Simulation summary

- SrPbCrNbO6 in #216: DFT-r2SCAN (remark: another spin order may be lower) total magnetic moment 3.0 μB/formula unit
- Sr4Pt3Si5 in #187: DFT-r2SCAN magnetic moment per formula unit 0.00 μB